DFT results

At the r²SCAN level, trigonal Mo₂Ru₃Ni [P3m1] ([11-20], [1-100] shear strain component = +0.75%) shows a density of electronic states g(E) within roughly 0.2 eV on either side of the Fermi level of 1.018 states/eV per atom, an E_strain of 0.196 meV/atom and a shearing stress of 0.629 GPa.